Crystal; Space group; Case; Functional; Result
Cu2ZnGeO4; P2/m; temperature: 300; r2SCAN; "LTC in the direction of easiest heat flow at 300 K from the phonon Boltzmann equation at the r2SCAN level 21.07 W m⁻¹ K⁻¹; isotopically pure average lattice thermal conductivity at 300 K (r2SCAN, BTE) 13.81 W m⁻¹ K⁻¹; four-phonon scattering fraction for heat-carrying modes at 300 K from the Boltzmann transport equation with r2SCAN 16.0 %; phonon mean free path at 50% cumulative lattice thermal conductivity at 300 K (BTE, r2SCAN) 117.8 nm; lattice thermal conductivity along the a axis at 300 K from the Boltzmann transport equation with r2SCAN 8.32 W m⁻¹ K⁻¹; lattice thermal conductivity along the b axis at 300 K (BTE, r2SCAN) 11.27 W m⁻¹ K⁻¹"
ErWB4; No. 55; temperature: 300; r2SCAN; "LTC in the direction of easiest heat flow at 300 K from the phonon Boltzmann equation at the r2SCAN level 41.47 W m⁻¹ K⁻¹; isotopically pure average lattice thermal conductivity at 300 K (r2SCAN, BTE) 39.65 W m⁻¹ K⁻¹; four-phonon scattering fraction for heat-carrying modes at 300 K from the Boltzmann transport equation with r2SCAN 2.5 %; phonon mean free path at 50% cumulative lattice thermal conductivity at 300 K (BTE, r2SCAN) 252.7 nm; lattice thermal conductivity along the a axis at 300 K from the Boltzmann transport equation with r2SCAN 35.44 W m⁻¹ K⁻¹; lattice thermal conductivity along the b axis at 300 K (BTE, r2SCAN) 31.10 W m⁻¹ K⁻¹"
MgGa2GeN4; No. 31; temperature: 300; r2SCAN; "LTC in the direction of easiest heat flow at 300 K from the phonon Boltzmann equation at the r2SCAN level 97.59 W m⁻¹ K⁻¹; isotopically pure average lattice thermal conductivity at 300 K (r2SCAN, BTE) 100.36 W m⁻¹ K⁻¹; four-phonon scattering fraction for heat-carrying modes at 300 K from the Boltzmann transport equation with r2SCAN 2.5 %; phonon mean free path at 50% cumulative lattice thermal conductivity at 300 K (BTE, r2SCAN) 470.3 nm; lattice thermal conductivity along the a axis at 300 K from the Boltzmann transport equation with r2SCAN 92.17 W m⁻¹ K⁻¹; lattice thermal conductivity along the b axis at 300 K (BTE, r2SCAN) 89.89 W m⁻¹ K⁻¹"
Ba2CdSe3; Pnma; -; r2SCAN+rVV10; LTC in the direction of easiest heat flow at 300 K from the phonon Boltzmann equation at the r2SCAN level 1.94 W m⁻¹ K⁻¹